Computed values

hybrid DFT (HSE06) gives orthorhombic CuSb₂ (No. 58) a lowest optical phonon at the zone centre (negative if imaginary) of 53.07 cm⁻¹.

MACE-MPA-0 (machine-learned potential) gives rhombohedral In₆AlN₆Sb (No. 160) a lowest optical phonon at the zone centre (negative if imaginary) of 20.98 cm⁻¹.

DFT-PBEsol gives monoclinic Ca₂HfZrAs₄ (No. 10) (lattice fixed to that of Ca₂HfZrP₄) a lowest optical phonon at the zone centre (negative if imaginary) of 89.79 cm⁻¹.

PET-OMAD-S (machine-learned potential) predicts that monoclinic IrAgCu₃ (No. 8) ((001) in-plane biaxial strain of +2.4%) has a lowest optical phonon at the zone centre (negative if imaginary) of 54.77 cm⁻¹.

DFT-PBEsol gives tetragonal ZrCoGe₂ (No. 129) a lowest optical phonon at the zone centre (negative if imaginary) of 100.0 cm⁻¹.

EAM (force field) gives tetragonal Ti₂Ni (No. 139) (lattice fixed to that of Ti₂Pd) a lowest optical phonon at the zone centre (negative if imaginary) of 159.9 cm⁻¹.

DFT-PBEsol gives monoclinic ScYTl₂Te₃S (No. 6) a lowest optical phonon at the zone centre (negative if imaginary) of 28.19 cm⁻¹.

PET-OMat-S (machine-learned potential) gives trigonal In₅AlP₃As₃ (No. 156) a lowest optical phonon at the zone centre (negative if imaginary) of 31.27 cm⁻¹, a mean lattice thermal conductivity at 300 K of 18.98 W/(m K), a lattice thermal conductivity across the c axis at 300 K of 21.04 W/(m K), a lattice thermal conductivity along the c axis at 300 K of 14.86 W/(m K) and a mean lattice thermal conductivity at 300 K with a single isotope of each element of 19.03 W/(m K).